Within PBEsol+DMFT at 600 K with a fixed double counting, Heusler Co$_2$TaAl (double counting: fixed, bands: pbesol, kelvin: 600) is found to have a magnetic-ion character at the poorer band edge in DMFT, set to 0 if gapless or if a wide band determines the gap of 0.00 %. Cs$_2$Li$_{14}$Pb$_3$O$_{14}$ in Immm was studied in r2SCAN meta-GGA, where its ΔE(VB1–VB2) equals 0.01 eV. Within r2SCAN meta-GGA, BaCuAl$_6$ in P4/mmm is found to have a bulk resistivity at room temperature of 18.0 micro-ohm cm. Within r2SCAN meta-GGA, Gd$_2$Ir$_2$O$_7$ in Fd$\bar{3}$m is found to have a Fermi-level density of states g(E$_F$) in the presence of SOC of 0.37 per eV per atom. Within r2SCAN meta-GGA, La$_4$NiIr$_2$ in C2/m is found to have a wavelength of the dip in reflectivity of 480 nm and a R at the reflectance dip of 38 %. Within HSE06 hybrid DFT, the (001) face of K$_2$CoCl$_4$ in P2$_1$/c (terminated by K over Cl, from the bulk band edges) is found to have a conduction band minimum below the vacuum level of 1.67 eV. Within r2SCAN meta-GGA, Li3TcH7 in P1 is found to have an electron effective mass at 26° from the b axis of 1.7 m_e, an effective mass m$_n$* for electrons 4° away from the c axis of 3.5 m_e and a m$_e$* (4° from a*) of 23 m_e. ordered Ta$_{0.25}$Nb$_{0.75}$Zn$_2$ in P3m1 was studied in r2SCAN meta-GGA, where its σ$_{abs}$/V for a small spherical nanoparticle in water at λ = 400–700 nm equals 16 μm²/μm³ and its σ$_{abs}$/V for a small spherical nanoparticle in water at λ = 700–1350 nm equals 3.6 μm²/μm³.